Crystal & Symmetry & Functional & Result \\
\hline
CsYZn$_{3}$Te$_{5}$ & R3m & r2SCAN & cell volume (hexagonal axes, Z = 3) 986.7 Å³ \\
BaCa$_{2}$Zn$_{2}$CdIn & R3m & optB88-vdW & cell volume (hexagonal axes, 21 atoms) 607.8 Å³ \\
LiAlH$_{2}$ & Cmcm & WC & cell volume 206.9 Å³; number of formula units Z 4 \\
O3-lithium chromium oxide & - & r2SCAN & cell volume (hexagonal axes) 105.3 Å³; number of formula units Z 3; volume per atom 8.776 Å³ \\
WMo2S6 & Cm & PBE+D3(BJ) & cell volume (Z = 2) 311.0 Å³ \\
Ta$_{5}$Nb$_{3}$N$_{12}$ & Pm & PET-OMAD-S (machine-learned potential) & cell volume 196.3 Å³; number of atoms in the cell 20 \\
CuCo5Mg2B2 & Pbam, #55 & r2SCAN & cell volume 214.2 Å³; number of atoms in the cell 20; volume per atom 10.71 Å³ \\
PdTe$_{2}$ (palladium ditelluride) & Pa-3 & WC & cell volume (Z = 4) 292.4 Å³ \\
KNbS$_{2}$ & P6$_{3}$/mmc & rev-vdW-DF2 & cell volume (Z = 2) 159.2 Å³; volume per atom 19.90 Å³ \\
Ba2PbSnO6 & Fm-3m & PBEsol & cell volume (40 atoms) 593.2 Å³ \\
BaPbZr2O6 & Pmm2 & SevenNet-l3i5 (machine-learned potential) & cell volume 153.7 Å³; number of atoms in the cell 10 \\
In$_{2}$Sn & Fm-3m & r2SCAN & cell volume (Z = 4) 369.4 Å³; volume per atom 30.78 Å³ \\
SrAgAl$_{2}$Si & Imm2 & PET-MAD-S 1.6 (machine-learned potential) & cell volume 207.5 Å³; number of atoms in the cell 10 \\
CoPSe (cobalt phosphoselenide) & P2$_{1}$/c & r2SCAN & cell volume (Z = 4) 178.6 Å³ \\
Zn2Mo3O8 & P63mc & PBE & cell volume 294.6 Å³; number of atoms in the cell 26 \\
CdI2-type silicon disulfide & - & optB86b-vdW & cell volume 54.81 Å³; number of formula units Z 1 \\
PdRu$_{8}$ & I4/mmm & MACE-MPA-0 (machine-learned potential) & cell volume 255.2 Å³; number of formula units Z 2 \\
NbSi5C6 & P3m1 & GFN1-xTB (tight binding) & cell volume (Z = 1) 140.5 Å³ \\
MgCd$_{2}$CoO$_{4}$ & Cm & r2SCAN & cell volume 222.8 Å³; number of atoms in the cell 16 \\
CsH2SI & Pmma & r²SCAN+rVV10 & cell volume 327.0 Å³; number of atoms in the cell 10 \\
FeB-type YPt & Pnma & revTPSS & cell volume (8 atoms) 173.5 Å³; volume per atom 21.69 Å³ \\
Be$_{3}$Hf$_{2}$O$_{7}$ & P-42$_{1}$m & r2SCAN & cell volume (Z = 2) 217.4 Å³; volume per atom 9.060 Å³ \\
La$_{3}$Ni$_{2}$Ge$_{4}$ & C2/m & r2SCAN & cell volume 397.1 Å³; number of formula units Z 2; volume per atom 22.06 Å³ \\
Co$_{7}$Cu$_{2}$Ag & Amm2 & EAM (force field) & cell volume 239.2 Å³; number of formula units Z 2; volume per atom 11.96 Å³ \\
ScSnTe & P4/nmm & r²SCAN+SOC & cell volume (Z = 2) 151.5 Å³ \\
CaCu5-type LaCu5 & P6/mmm & PET-OMat-S (machine-learned potential) & cell volume 95.26 Å³; number of formula units Z 1 \\
CoSiTe$_{3}$ & R-3 & r²SCAN+rVV10 & cell volume (hexagonal axes, Z = 6) 761.1 Å³; volume per atom 25.37 Å³ \\
SrCaHf$_{2}$O$_{6}$ & P4/mmm & PBEsol & cell volume 135.7 Å³; number of atoms in the cell 10 \\
Y2Ga2S & C2/m & r2SCAN & cell volume 211.2 Å³; number of formula units Z 2 \\
orthorhombic tin monoselenide & Pnma & PBE & cell volume 223.6 Å³; number of atoms in the cell 8 \\
Mo$_{2}$RuAl & P4mm & PET-OMAD-S (machine-learned potential) & cell volume (Z = 1) 58.09 Å³; volume per atom 14.52 Å³ \\
KTl & R32 & r2SCAN & cell volume (hexagonal axes) 2926 Å³; number of formula units Z 33 \\